At the r²SCAN+DMFT at 600 K, paramagnetic level, LiVPO4 in Pnma (double counting: following, bands: r2scan, kelvin: 600) shows a paramagnetic DFT+DMFT gap of 4.5 eV, a largest long-lived local moment along one axis in paramagnetic DMFT of 3.00 Bohr magnetons and a largest unscreened (instantaneous) local moment along one axis within DMFT of 3.01 Bohr magnetons.